Simulation summary

With PET-OMat-S (machine-learned potential), we obtain for hcp Nb (P63/mmc) a cell volume (2 atoms) of 37.72 Å³.

Calculations on Y4ZnSe2S (P2/m) with r²SCAN yield a cell volume V of 189.0 Å³, a number of formula units Z of 1 and a volume per atom of 23.62 Å³.

Calculations on Cs6CdPb8 (Pa-3) with r²SCAN+rVV10 yield a unit-cell volume of 3107 Å³ and a number of formula units Z of 4.

With PBEsol, we obtain for La6FeBi2 (P-62m) a unit cell volume of 269.1 Å³ and a number of atoms in the cell of 9.

Calculations on LaCoO3 (Imma) with SOGGA yield a cell volume (Z = 4) of 215.7 Å³.

Calculations on Li4AgI5 (I4/mmm) with PBE yield a unit cell volume (20 atoms) of 557.1 Å³ and a volume per atom of 27.85 Å³.

Calculations on Fe3NiN4 (P-43m) with PBEsol yield a unit cell volume (8 atoms) of 75.14 Å³.

With r²SCAN, we obtain for Ca2CuF6 (P4_2/mnm) a conventional cell volume (Z = 2) of 254.3 Å³ and a volume per atom of 14.13 Å³.

Calculations on Ca4LaSe5 (I4/mmm) with PET-OMat-S (machine-learned potential) yield a cell volume of 540.3 Å³ and a number of atoms in the cell of 20.

With r²SCAN+U, we obtain for epsilon-LiVO(PO4) a unit cell volume of 338.9 Å³ and a number of atoms in the cell of 32.

Calculations on Co4CuAl5 (P4/mmm) with r²SCAN yield a cell volume V (Z = 1) of 116.8 Å³.

With PBEsol+U, we obtain for SrOs2O6 (P6_3/mcm) a unit-cell volume (Z = 2) of 249.5 Å³.